DFT results

1. orthorhombic InAlS3 (space group No. 36), 2D sheet, 2 ML: r2SCAN+D3(BJ) cleaving energy 0.3 J m-2